Q: What does LDA give for Rb6Te2Se [Immm, #71]?
A: The cell volume V is 797.5 Å³ and the number of atoms in the cell is 18.